{"compound": "δ-Al3Pd2", "method": "PBEsol", "lowest optical phonon at the zone centre (negative if imaginary) [cm⁻¹]": 147.1}
{"compound": "Hg4MgSSeTe3", "space_group": "Cm", "method": "PET-MAD-S 1.6+D3(BJ) (machine-learned potential)", "lowest optical phonon at the zone centre (negative if imaginary) [cm⁻¹]": 13.10}
{"compound": "AuFe4Zr", "space_group": "F-43m", "system": "ε_biax = -1.5% in the (001) plane, all other strains zero", "method": "MACE-MPA-0 (machine-learned potential)", "lowest optical phonon at the zone centre (negative if imaginary) [cm⁻¹]": 101.0}
{"compound": "PbSnHg2As4", "space_group": "I-42m", "method": "r2SCAN", "lowest optical phonon at the zone centre (negative if imaginary) [cm⁻¹]": 11.00}
{"compound": "ordered La2Se2.5S0.5", "space_group": "P-1", "method": "r2SCAN", "lowest optical phonon at the zone centre (negative if imaginary) [cm⁻¹]": 59.27, "mean electronic relative permittivity": 5.792, "long-wavelength refractive index (mean over directions)": 2.407}
{"compound": "CdBeSe2", "space_group": "Cm", "system": "external pressure of 1 GPa", "method": "r2SCAN", "lowest optical phonon at the zone centre (negative if imaginary) [cm⁻¹]": 38.32, "mean electronic relative permittivity": 6.159, "long-wavelength refractive index (mean over directions)": 2.482}
{"compound": "AgRuW2", "space_group": "P4/mmm", "method": "PBEsol", "lowest optical phonon at the zone centre (negative if imaginary) [cm⁻¹]": 98.75}
{"compound": "ZrLa2CaO6", "space_group": "R3", "method": "PBEsol", "lowest optical phonon at the zone centre (negative if imaginary) [cm⁻¹]": 117.0, "mean electronic relative permittivity": 4.571, "long-wavelength refractive index (mean over directions)": 2.138, "birefringence (extraordinary less ordinary index)": -0.062}
{"compound": "GaSrP", "space_group": "P4/nmm", "method": "r2SCAN", "lowest optical phonon at the zone centre (negative if imaginary) [cm⁻¹]": -63.37}
{"compound": "Zn2BeTe3", "space_group": "P3m1", "system": "external pressure of 1.5 GPa", "method": "PBEsol", "lowest optical phonon at the zone centre (negative if imaginary) [cm⁻¹]": 34.67}
{"compound": "B2NP", "space_group": "Pmn2_1", "system": "external pressure of 12 GPa", "method": "PBEsol", "lowest optical phonon at the zone centre (negative if imaginary) [cm⁻¹]": 203.1}
{"compound": "Ta3Cu2", "space_group": "I4/mmm", "system": "at 4 GPa", "method": "PBEsol", "lowest optical phonon at the zone centre (negative if imaginary) [cm⁻¹]": 102.5}
{"compound": "Ti5Ta2", "space_group": "C2/m", "method": "SevenNet-0 (machine-learned potential)", "lowest optical phonon at the zone centre (negative if imaginary) [cm⁻¹]": 58.20}
{"compound": "SnPd2Mg2", "space_group": "Immm", "method": "PBEsol", "lowest optical phonon at the zone centre (negative if imaginary) [cm⁻¹]": 50.24}
{"compound": "V2CSe2", "space_group": "R-3m", "method": "r2SCAN+D3(BJ)", "lowest optical phonon at the zone centre (negative if imaginary) [cm⁻¹]": 111.0}
{"compound": "Al2In5As7", "space_group": "R3m", "method": "PET-OMat-S (machine-learned potential)", "lowest optical phonon at the zone centre (negative if imaginary) [cm⁻¹]": 26.68, "mean lattice thermal conductivity at 300 K [W/(m K)]": 13.29, "lattice thermal conductivity across the c axis at 300 K [W/(m K)]": 14.82, "lattice thermal conductivity along the c axis at 300 K [W/(m K)]": 10.23, "mean lattice thermal conductivity at 300 K with a single isotope of each element [W/(m K)]": 13.31}